DFT results

r²SCAN+rVV10 gives orthorhombic Ba2ZnZrSe5 (Cmc21) an EFG V_zz (Zn) of 6.96 ×10²¹ V/m², an asymmetry parameter η of the Zn EFG tensor of 0.38, an absolute value of the nuclear quadrupole coupling constant of zinc of 20.5 MHz, a highest nuclear quadrupole resonance frequency of zinc of 6.00 MHz, an EFG V_zz (Zr) of -6.35 ×10²¹ V/m² and an asymmetry parameter η of the Zr EFG tensor of 0.35.
r2SCAN predicts that CuFe2Rh3S8 (R3m) has an EFG V_zz (Cu) of -0.99 ×10²¹ V/m², an asymmetry parameter η of the Cu EFG tensor of 0.00, an absolute value of the nuclear quadrupole coupling constant of copper of 5.24 MHz, a highest nuclear quadrupole resonance frequency of copper of 2.62 MHz, an EFG V_zz (Rh) of -3.40 ×10²¹ V/m² and an asymmetry parameter η of the Rh EFG tensor of 0.09.
r²SCAN+rVV10 predicts that monoclinic GaHCl2 (C2/c) has an EFG V_zz (Ga) of -19.3 ×10²¹ V/m², an asymmetry parameter η of the Ga EFG tensor of 0.40, an absolute value of the nuclear quadrupole coupling constant of gallium of 79.7 MHz, a highest nuclear quadrupole resonance frequency of gallium of 40.9 MHz, an EFG V_zz (H) of 1.22 ×10²¹ V/m² and an asymmetry parameter η of the H EFG tensor of 0.01.
r2SCAN gives orthorhombic CuAsS2 (Pna21) an EFG V_zz (Cu) of 0.98 ×10²¹ V/m², an asymmetry parameter η of the Cu EFG tensor of 0.35, an absolute value of the nuclear quadrupole coupling constant of copper of 5.23 MHz, a highest nuclear quadrupole resonance frequency of copper of 2.67 MHz, an EFG V_zz (As) of -18.9 ×10²¹ V/m² and an asymmetry parameter η of the As EFG tensor of 0.38.
r2SCAN predicts that rhombohedral Li(O2)4 (R-3m) has an EFG V_zz (Li) of -0.11 ×10²¹ V/m², an asymmetry parameter η of the Li EFG tensor of 0.00 and an absolute value of the nuclear quadrupole coupling constant of lithium of 0.107 MHz.
r²SCAN+rVV10 predicts that monoclinic K3Ca2UTe6 (C2/m) has an EFG V_zz (Ca) of 0.27 ×10²¹ V/m², an asymmetry parameter η of the Ca EFG tensor of 0.28, an absolute value of the nuclear quadrupole coupling constant of calcium of 0.264 MHz and a highest nuclear quadrupole resonance frequency of calcium of 0.056 MHz.
r2SCAN predicts that triclinic Fr4CuSi2O7 (P-1) has an EFG V_zz (Cu) of -2.57 ×10²¹ V/m², an asymmetry parameter η of the Cu EFG tensor of 0.54, an absolute value of the nuclear quadrupole coupling constant of copper of 13.6 MHz, a highest nuclear quadrupole resonance frequency of copper of 7.15 MHz, an EFG V_zz (Si) of -3.72 ×10²¹ V/m² and an asymmetry parameter η of the Si EFG tensor of 0.49.
r2SCAN gives orthorhombic Sc6Rh5Ge (Immm) an EFG V_zz (Ge) of 0.92 ×10²¹ V/m², an asymmetry parameter η of the Ge EFG tensor of 0.76, an absolute value of the nuclear quadrupole coupling constant of germanium of 4.38 MHz and a highest nuclear quadrupole resonance frequency of germanium of 0.695 MHz.
r²SCAN+rVV10 gives tetragonal AgGa2Te4 (P-42m) an EFG V_zz (Te) of 16.6 ×10²¹ V/m² and an asymmetry parameter η of the Te EFG tensor of 0.80.
r²SCAN+rVV10 gives monoclinic C12H10Cl2N2 (P21/c) an EFG V_zz (N) of -9.64 ×10²¹ V/m², an asymmetry parameter η of the N EFG tensor of 0.26, an absolute value of the nuclear quadrupole coupling constant of nitrogen of 4.77 MHz, a highest nuclear quadrupole resonance frequency of nitrogen of 3.88 MHz, an EFG V_zz (Cl) of 34.4 ×10²¹ V/m² and an asymmetry parameter η of the Cl EFG tensor of 0.04.
r2SCAN predicts that orthorhombic La12Ag5In (Immm) has an EFG V_zz (In) of 6.59 ×10²¹ V/m², an asymmetry parameter η of the In EFG tensor of 0.91, an absolute value of the nuclear quadrupole coupling constant of indium of 123 MHz and a highest nuclear quadrupole resonance frequency of indium of 19.1 MHz.
r²SCAN+rVV10 predicts that monoclinic Cs4PbO4 (P21/c) has an EFG V_zz (Pb) of -6.90 ×10²¹ V/m² and an asymmetry parameter η of the Pb EFG tensor of 1.